Ni4CdSb [C2/m, No. 12]
functional: optB86b-vdW
remark: doubtful: it includes the strain energy of another functional's geometry
formation energy per atom: 0.02 eV per atom

CuPSe [Pmn21]
functional: r2SCAN
formation energy per atom: -0.03 eV per atom